formula  space group  method  remark  result
Dy(IO3)3·2H2O  P-1  r²SCAN+rVV10 shifted to the HSE06 gap  4f levels left out  direct optical absorption onset E_onset at 1 μm⁻¹ 5.22 eV; calculated E_onset − Eg 0.12 eV; direct optical absorption onset E_onset at 10 μm⁻¹ 5.45 eV; absorption coefficient at 589 nm from direct transitions 0.00 per μm; ideal solar cell efficiency for a 0.5 μm thick absorber with direct absorption only 0.0 %
a-HfAlMgOx (Hf:Al:Mg = 66:23:11)  -  r²SCAN+rVV10  a learned potential made the glass; this method failed its lab check; its conductivities tend to be low  kAF (T = 600 K) 1.05 W/mK
radium cerium chloride (RaCeCl4)  C2/c, monoclinic  r²SCAN+U  -  EFG Vzz (Ra) 15.1 ×10²¹ V/m²; Ra quadrupolar asymmetry parameter ηQ 0.35
americium molybdenum nitride (Am2MoN4)  Fddd, orthorhombic  r2SCAN meta-GGA  -  ωp 1.02 eV; rms band velocity at the Fermi level 1.08 ×10⁵ m/s; ρλ 57.5 ×10⁻¹⁶ Ω m²; lowest free-carrier plasma energy 0.74 eV; largest principal plasma frequency 1.22 eV; resistivity × MFP along the best axis 43.0 ×10⁻¹⁶ Ω m²